Within r2SCAN+rVV10, Reuss's bound at 300 K, Cu4Mn13Al11Te32 (P-4, No. 81) is found to have a r2SCAN Reuss-averaged bulk modulus at 300 K of 39.3 GPa.
ScAlCO (P63mc) was studied in r2SCAN, Reuss's bound at 300 K, where its r2SCAN Reuss-averaged bulk modulus at 300 K equals 178.6 GPa.
Tm2BeB3C2 (Pmc21, No. 26) was studied in r2SCAN, Reuss's bound at 300 K, where its r2SCAN Reuss-averaged bulk modulus at 300 K equals 161.5 GPa.
Within r2SCAN+rVV10, Reuss's bound at 300 K, tungstenite (WS2) (P63/mmc, No. 194) is found to have a r2SCAN Reuss-averaged bulk modulus at 300 K of 32.7 GPa. In the lab, it shows a bulk modulus of 61 GPa.